Calculated properties

Task: estimate the r2SCANh result for Be$_4$Ga$_2$Ge$_3$N$_{10}$Si (P2).
Answer: unit cell volume 376.0 Å³ and number of atoms in the cell 40

Q: What does PET-OMat-S (machine-learned potential) give for AgFePd$_3$ (Cmcm)?
A: The unit cell volume is 304.9 Å³, the number of atoms in the cell is 20 and the volume per atom is 15.25 Å³.

Q: What does DFT (PBEsol) give for Al$_3$SnTa$_2$ (Fmmm)?
A: The unit cell volume is 513.7 Å³ and the number of atoms in the cell is 24.

Task: estimate the DFT (PBEsol) result for Au$_3$BiIn (P3m1).
Answer: unit cell volume 112.0 Å³ and number of atoms in the cell 5